DFT results

r²SCAN predicts that delafossite YCuO$_{2}$ (R$\bar{3}$m, #166) has a unit cell volume (hexagonal axes) of 183.7 Å³ and a number of formula units Z of 3.
EAM (force field) gives FeCo6Ni2 (C2/m) a volume of the conventional unit cell of 200.3 Å³ and a number of formula units Z of 2.
PET-OMat-S (machine-learned potential) gives Fe2Pd3Ni (C2/m) a volume of the conventional unit cell of 155.2 Å³ and a number of atoms in the cell of 12.
PET-MAD-S 1.6 (machine-learned potential) predicts that W$_{2}$Ta (P$\bar{3}$m1, #164) has a volume of the unit cell (Z = 1) of 49.63 Å³.